First-principles data

* monoclinic FrAsH (C2/m): r²SCAN+rVV10 shifted to the HSE06 gap calculated absorption edge offset above Eg 0.51 eV, E_onset (direct absorption, α = 10/μm) 3.15 eV, direct absorption coefficient at 589 nm 1.8 per μm, limiting efficiency of a 0.5-micrometre-thick solar cell based on the direct absorption spectrum 16.4 %